Simulation summary

Task: estimate the r2SCAN+rVV10 with HSE06 band edges result for Cd(In) in zincblende InAs (space group F-43m, cubic).
Answer: transition level above valence band (0/-1) 0.02 eV and transition level below conduction band (0/-1) 0.40 eV
Measurements on InAs (F-43m) find a defect level above the valence band of 20 meV (for Cd, acceptor).

Q: What does r2SCAN+U give for radium lutetium plutonium oxide (Ra2LuPuO6) (space group Fm-3m, cubic)?
A: The sizes of spin moments (with spin-orbit coupling, Pu) is 2.59 μB.

Task: estimate the r²SCAN result for La11Se8S8 (space group C2).
Answer: volume 26.6 Å³/atom

Task: estimate the Boltzmann equation in PET-MAD, on a structure that the potential relaxed and DFT didn't result for KYMg4Se4S2 (space group P-3m1) (temperature: 300).
Answer: mean lattice thermal conductivity at 300 K by the Boltzmann equation in a learned potential 7.04 W/(m K), lattice thermal conductivity in its best direction at 300 K by the Boltzmann equation in a learned potential 9.55 W/(m K), lattice thermal conductivity in its worst direction at 300 K by the Boltzmann equation in a learned potential 2.01 W/(m K), ratio of the best direction's lattice thermal conductivity to the worst's at 300 K by the Boltzmann equation in a learned potential 4.74, mean lattice thermal conductivity with one isotope of each element at 300 K by the Boltzmann equation in a learned potential 7.43 W/(m K) and mean width of the phonons, as a share of their frequency, at 300 K by the Boltzmann equation in a learned potential 1.00 %

Task: estimate the r2SCAN+rVV10 result for barium gold bismuth phosphide (BaAu2BiP) (space group P21/m, monoclinic).
Answer: plasma frequency 3.76 eV, rms Fermi velocity 8.89 ×10⁵ m/s, resistivity times mean free path 32.9 ×10⁻¹⁶ Ω m², lowest plasma frequency 0.79 eV, highest plasma frequency 4.69 eV and resistivity times mean free path along best axis 20.8 ×10⁻¹⁶ Ω m²

Q: What does r²SCAN give for Ca2As2O7 (space group C2/m, monoclinic) (same cell size and shape as Ca2Ta2O7)?
A: The lowest optical phonon at the zone centre (negative if imaginary) is -60.95 cm⁻¹, the mean electronic relative permittivity is 2.833 and the long-wavelength refractive index (mean over directions) is 1.683.

Q: What does r2SCAN + spin-orbit coupling give for conduction electrons in lithium erbium germanide (LiErGe) (space group P-62m, hexagonal) (remark: The undoped crystal's own electrons and holes change the coefficient by 10 μV/K or more up to 10²⁰ per cm³ at 300 K, up to 10²⁰ at 600 K and up to 10²⁰ at 900 K, and the second set's often at heavier doping and lower temperature too. Those values hang on the overlap, and on giving electrons and holes the same relaxation time. r2SCAN can close a real gap. In the DFT code and without spin-orbit coupling, HSE06 gives these bands no gap)?
A: The Seebeck coefficient at 600 K (doping 1e+18 per cm³) is -31 μV/K, the Seebeck coefficient at 600 K (doping 1e+19 per cm³) is -34 μV/K, the Seebeck coefficient at 600 K (doping 1e+20 per cm³) is -53 μV/K and the Seebeck coefficient at 600 K (doping 1e+21 per cm³) is -30 μV/K.

Task: estimate the r²SCAN result for FeRuRh2 intermetallic (space group I4/mmm, tetragonal).
Answer: net moment 0.00 μB/atom